Calculated properties

Sc2OSe2 (C2/m) was studied in Boltzmann equation in r2SCAN, where its wave-like tunneling fraction of the lattice thermal conductivity at room temperature calculated with r2SCAN equals 3.17 %, its κ$_L$,max/κ$_L$,min at room temperature (r2SCAN, BTE) equals 2.53, its lattice thermal conductivity along the least conductive direction at room temperature (BTE, r2SCAN) equals 4.25 W/m·K, its mode-averaged phonon linewidth normalized by frequency at room temperature with the r2SCAN meta-GGA equals 1.5 % and its r2SCAN BTE lattice thermal conductivity at room temperature, averaged over x, y and z equals 7.13 W/m·K.
Within Boltzmann equation in r2SCAN, monoclinic Sr$_2$ScSbO$_6$ (P2$_1$/c) is found to have a wave-like tunneling fraction of the lattice thermal conductivity at room temperature calculated with r2SCAN of 15 %, a κ$_L$,max/κ$_L$,min at room temperature (r2SCAN, BTE) of 1.20, a lattice thermal conductivity along the least conductive direction at room temperature (BTE, r2SCAN) of 3.16 W/m·K, a mode-averaged phonon linewidth normalized by frequency at room temperature with the r2SCAN meta-GGA of 2.5 % and a r2SCAN BTE lattice thermal conductivity at room temperature, averaged over x, y and z of 3.41 W/m·K.
Li2EuSiSe4 (I-42m) was studied in Boltzmann equation in r2SCAN, where its wave-like tunneling fraction of the lattice thermal conductivity at room temperature calculated with r2SCAN equals 4.86 % and its mode-averaged phonon linewidth normalized by frequency at room temperature with the r2SCAN meta-GGA equals 2.3 %.